Simulation summary

According to r2SCAN+rVV10, PbFCl-type CaHCl in P4/nmm, tetragonal has a mass density of 2.59 g/cm3, a ΔE vs. competing phases of -42 meV atom⁻¹ and a cohesive energy of the solid of 3.76 eV per atom. Experiment gives it a density of 2.45 g/cm³ (PbClF type, 298 K).
According to r2SCAN+rVV10, glassy tin indium zinc oxide (In/(Sn+In+Zn) = 0.19, Zn/(Sn+In+Zn) = 0.09) (remark: a learned potential made the glass) has a ρ of 6.572 g/cm3, an E of 129.695 GPa, an average cation CN of 5.703, an average bond length d_avg of 2.077 Å and a formation energy per atom of -1.751 eV per atom.
According to DFT (r2SCAN), orthorhombic Ba₂Sc₂Ag₂Te₅Se in Amm2, orthorhombic has a mass density of 5.987 g/cm3, a mean nearest-neighbour distance of 2.856 Å, an a of 11.03 Å, a lattice constant b of 4.413 Å, a c lattice constant of 14.79 Å and a mean Se–neighbor distance (3 nearest neighbors) of 2.716 Å.
According to DFT (r2SCAN), tetragonal HfZnAl₂ in I4/mmm, tetragonal has a mass density of 7.231 g/cm3, a mean nearest-neighbour distance of 2.772 Å, an a of 3.920 Å, a c lattice constant of 8.901 Å and a ⟨d⟩ from the Hf site to its 12 NNs of 2.901 Å.